## MgCd3Te4 (space group #38)
vdW-DF results
unit cell volume (16 atoms): 594.2 Å³

## Tc2ZnSi3 (space group #38)
DFT-r2SCAN results
volume of the unit cell: 155.5 Å³
number of atoms in the cell: 12

## Cd4ZnS4Se (space group Imm2)
DFT-HSE06 results
unit cell volume: 498.9 Å³
number of atoms in the cell: 20

## HfVW (space group Imma)
DFT-r2SCAN results
unit-cell volume (12 atoms): 205.1 Å³

## HfAuAl (space group P-6m2)
MS1 results
volume of the conventional unit cell: 53.06 Å³
number of atoms in the cell: 3

## RbLaS2 (space group #166)
CHGNet 0.3.0+D3(BJ) (machine-learned potential) results
conventional cell volume (hexagonal axes): 357.5 Å³
number of atoms in the cell: 12

## CaCr(PO4)2 (space group C2/m)
DFT-r2SCAN results
unit-cell volume (Z = 2): 280.1 Å³

## MgRh2In (space group #225)
DFT-r2SCAN results
volume of the unit cell: 249.7 Å³
number of formula units Z: 4

## K2InBr5 (space group #5)
DFT-PBEsol results
conventional cell volume: 625.5 Å³
number of formula units Z: 2

## TiSi (space group #225)
MS-B86bl results
cell volume V (Z = 4): 133.0 Å³
volume per atom: 16.63 Å³

## BaPb2Zr3O9 (space group #5)
DFT-r2SCAN results
conventional cell volume: 443.8 Å³
number of atoms in the cell: 30

## PdCo5NiAgIn4 (space group #25)
DFT-PBE results
conventional cell volume: 205.4 Å³
number of formula units Z: 1

## TiMoS3 (space group #11)
DFT-r2SCAN results
volume of the unit cell: 169.7 Å³
number of formula units Z: 2
volume per atom: 16.97 Å³

## VSi (space group P213)
DFT-r2SCAN results
unit-cell volume: 104.6 Å³
number of atoms in the cell: 8
volume per atom: 13.07 Å³

## Ir2Ag5 (space group C2/m)
DFT-PBEsol results
conventional cell volume (Z = 2): 223.5 Å³

## MgLaNi2Si2 (space group #164)
SevenNet-l3i5 (machine-learned potential) results
cell volume V (Z = 1): 100.5 Å³

## NaPuCO5 (space group #194)
DFT-PBEsol results
volume of the conventional unit cell: 202.7 Å³
number of atoms in the cell: 16
volume per atom: 12.67 Å³

## MgZn3Se4 (space group #121)
DFT-r2SCAN results
cell volume (16 atoms): 377.1 Å³

## C15H19CuN3O2 (space group #2)
r2SCAN+rVV10 results
volume of the conventional unit cell: 677.6 Å³
number of formula units Z: 2

## GaAlAs2 (space group #8)
SevenNet-0+D3(BJ) (machine-learned potential) results
unit cell volume: 365.2 Å³
number of atoms in the cell: 16
volume per atom: 22.83 Å³

## ε-MoO3
r2SCAN+rVV10 results
volume of the conventional unit cell: 98.80 Å³
number of atoms in the cell: 8

## Cs3K(TeO3)2 (space group #150)
r2SCANh results
cell volume (12 atoms): 290.6 Å³

## YSb (space group F-43m)
DFT-r2SCAN results
cell volume: 334.3 Å³
number of atoms in the cell: 8

## kagome FeSn
DFT-r2SCAN results
cell volume V: 110.2 Å³
number of formula units Z: 3